Task: estimate the DFT (r2SCAN) result for K2Mo3O10 (space group C2/c, no. 15).
Answer: unit-cell volume 977.4 Å³ and number of atoms in the cell 60